Computed values

K$_2$SiF$_2$Cl$_4$ [C2/m, no. 12] was studied in SevenNet-0 (machine-learned potential), where its conventional cell volume (Z = 2) equals 453.1 Å³.

Within DFT (LDA), NbP$_2$ (niobium diphosphide) [P6/mmm, no. 191] is found to have a conventional cell volume of 42.34 Å³, a number of formula units Z of 1 and a volume per atom of 14.11 Å³.

Within DFT-HSE06, Y$_2$ScN$_2$ [Cm, no. 8] is found to have a conventional cell volume (20 atoms) of 337.4 Å³.

NiAlO2 [R-3m] was studied in DFT-r2SCAN, where its conventional cell volume (hexagonal axes) equals 116.5 Å³ and its number of formula units Z equals 3.

GeTi$_2$O$_4$ [Fd-3m, no. 227] was studied in DFT-PBE, where its conventional cell volume equals 683.5 Å³ and its number of formula units Z equals 8.

Within SevenNet-l3i5 (machine-learned potential), ReMoO$_6$ [P4mm, no. 99] is found to have a conventional cell volume of 111.8 Å³ and a number of formula units Z of 1.

Ni5Ga3 [Pmm2] was studied in DFT-r2SCAN, where its conventional cell volume (8 atoms) equals 92.00 Å³.

Within r²SCAN+rVV10, CsTiBr3 [P-6m2] is found to have a conventional cell volume (Z = 4) of 625.8 Å³ and a volume per atom of 31.29 Å³.

AlGe$_2$AsO$_8$ [Immm, no. 71] was studied in DFT-r2SCAN, where its conventional cell volume equals 219.4 Å³, its number of atoms in the cell equals 24 and its volume per atom equals 9.140 Å³.

Within r²SCAN+SOC, BaMo$_3$Te$_3$ [P6$_3$/m, no. 176] is found to have a conventional cell volume of 371.5 Å³ and a number of formula units Z of 2.

Within DFT-r2SCAN, Sn$_2$AsP [Amm2, no. 38] is found to have a conventional cell volume of 189.4 Å³ and a number of formula units Z of 2.

La$_3$ZnIn$_2$ [P-3m1, no. 164] was studied in DFT-PBEsol, where its conventional cell volume equals 339.7 Å³ and its number of atoms in the cell equals 12.